Computed values

Crystal, Symmetry, Method, Result
Gd₅O₄(SeO₃)₂Br₃, "C2/m, No. 12", r²SCAN, "rms displacement at 298 K (Br, a) 0.151 Å; rms displacement at 298 K (Br, b) 0.142 Å; rms displacement at 298 K (Br, c) 0.103 Å; rms displacement at 298 K (O, a) 0.098 Å; rms displacement at 298 K (O, b) 0.124 Å; rms displacement at 298 K (O, c) 0.124 Å"
TiMo2Ir, F-43m, HSE06, calculated band gap 0.00 eV